Tl2MgTe4 in R-3m; optB86b-vdW; unit cell volume (hexagonal axes): 743.6 Å³; number of atoms in the cell: 21
AuCuSe5Ta2 in P2_1/m; r2SCAN+rVV10; unit cell volume (Z = 8): 1559 Å³
Cs2MnH6 in Fm-3m; PBEsol; unit cell volume (Z = 4): 687.4 Å³
Hf3N4Nb in I4/mmm; PBEsol; unit cell volume: 179.0 Å³; number of formula units Z: 2; volume per atom: 11.19 Å³
Hf3O8Zr in Cmmm; SevenNet-0 (machine-learned potential); unit cell volume: 264.2 Å³; number of atoms in the cell: 24
InSnF5 in Immm; r2SCAN; unit cell volume: 287.3 Å³; number of atoms in the cell: 14
F2Na in C2/m; PBEsol+D3; unit cell volume: 151.4 Å³; number of atoms in the cell: 12
BrCl6Rb2Sb in P-1; r2SCAN+rVV10; unit cell volume: 337.7 Å³; number of atoms in the cell: 10; volume per atom: 33.77 Å³
CaHf2N3 in P6_3/mmc; r2SCAN; unit cell volume (12 atoms): 149.6 Å³; volume per atom: 12.47 Å³
Co2Fe3Mn3 in P-4m2; PBEsol (remark: doubtful); unit cell volume: 87.83 Å³; number of atoms in the cell: 8; volume per atom: 10.98 Å³
BaO6RuScSr in F-43m; HSE06 (remark: not the ground state); unit cell volume: 519.8 Å³; number of atoms in the cell: 40
Cr2Hf3Mo6Zr in R3m; MACE-MPA-0 (machine-learned potential); unit cell volume (hexagonal axes): 622.7 Å³; number of atoms in the cell: 36
YScGe2 in Pmc21; PET-MAD-S 1.6 (machine-learned potential); unit cell volume: 168.3 Å³; number of formula units Z: 2
HfNb3O8 in Immm; MACE-MPA-0 (machine-learned potential); unit cell volume (24 atoms): 297.8 Å³
CaFe2Si2 in Fmmm; PBEsol; unit cell volume: 296.8 Å³; number of atoms in the cell: 20
fluorite-type strontium dichloride; PBEsol; unit cell volume: 330.9 Å³; number of formula units Z: 4